Computed values

Q: What does SevenNet-l3i5 (machine-learned potential) give for InAgTi2 (P4/mmm, no. 123)?
A: The cell volume V (4 atoms) is 73.25 Å³ and the volume per atom is 18.31 Å³.

Task: estimate the LDA result for Pd2Sc (Fd-3m, no. 227).
Answer: cell volume V (Z = 8) 392.4 Å³

Q: What does PBEsol give for Na2HfMoO6 (R3)?
A: The cell volume V (hexagonal axes, Z = 3) is 359.3 Å³.

Task: estimate the r²SCAN+rVV10 result for gamma-SnF2 (P41212).
Answer: cell volume V 208.4 Å³ and number of formula units Z 4

Task: estimate the r²SCAN+D3(BJ)+SOC result for Hf2PdPt3 (P4mm).
Answer: cell volume V 100.7 Å³ and number of formula units Z 1

Task: estimate the PBE result for Ni3Co3Fe2 (P4mm, no. 99).
Answer: cell volume V (8 atoms) 89.12 Å³

Task: estimate the r²SCAN0 result for KPF6 (R-3m).
Answer: cell volume V (hexagonal axes, Z = 3) 310.6 Å³

Q: What does r²SCAN+rVV10 give for Ga2MgSiN4 (I-42m, no. 121)?
A: The cell volume V is 174.4 Å³ and the number of atoms in the cell is 16.

Task: estimate the PBEsol result for rock-salt magnesium telluride.
Answer: cell volume V (8 atoms) 205.8 Å³

Task: estimate the r²SCAN result for MnZn3PrN4 (I4/m, no. 87).
Answer: cell volume V 889.2 Å³ and number of atoms in the cell 72

Task: estimate the r²SCAN+rVV10 result for carbon dioxide phase III.
Answer: cell volume V 155.5 Å³, number of atoms in the cell 12 and volume per atom 12.96 Å³

Q: What does PBEsol give for Co6RhRu (Pmm2, no. 25)?
A: The cell volume V (Z = 1) is 89.94 Å³ and the volume per atom is 11.24 Å³.